Simulation summary

PtSnTe in Pca2₁ was studied in r2SCAN with spin–orbit coupling (remark: The undoped crystal's own electrons and holes change the coefficient by 10 μV/K or more up to 10¹⁹ per cm³ at 300 K, up to 10²⁰ at 600 K and up to 10²⁰ at 900 K, and the second set's often at heavier doping and lower temperature too. Those values hang on the gap, and on giving electrons and holes the same relaxation time. r2SCAN usually makes a gap too narrow. HSE06 gives these bands a gap of 0.17 eV), where its σ/τ (undoped, 300 K) equals 0.74 ×10¹⁸ per Ω m s, its σ/τ (undoped, 600 K) equals 3.6 ×10¹⁸ per Ω m s and its σ/τ (undoped, 900 K) equals 8.4 ×10¹⁸ per Ω m s. Dy₄UC₄ in C2/m was studied in r²SCAN, where its mass density equals 9.59 g cm⁻³, its E_hull (compound itself excluded from the hull) equals 11 meV/atom and its density of states at the Fermi level equals 0.37 per eV per atom.